First-principles data

## gamma-CuTi-type TiAg
HSE06+D3 results
unit cell volume (4 atoms): 64.64 Å³

## Cu2 Mg1 S3 Se1 Si1 (space group Cm)
r2SCAN+SOC results
unit cell volume (16 atoms): 309.7 Å³

## Ca3 Eu1 Sn8 (space group P3̄m1)
r2SCAN meta-GGA results
unit cell volume: 368.1 Å³
number of formula units Z: 1

## Na2MnO3 (space group C2/m)
r2SCAN+U results
unit cell volume (Z = 4): 247.4 Å³

## AgCuS (copper silver sulfide) (space group Cmcm)
GGA-PBEsol results
unit cell volume: 211.4 Å³
number of atoms in the cell: 12

## rock-salt lanthanum monosulphide
r2SCAN+D3(BJ)-ATM results
unit cell volume: 201.8 Å³
number of atoms in the cell: 8

## hexagonal yttrium disilicide
PBEsol+U results
unit cell volume (3 atoms): 55.85 Å³

## Al3 Ni2 (space group Immm)
DFT-LDA results
unit cell volume: 124.8 Å³
number of atoms in the cell: 10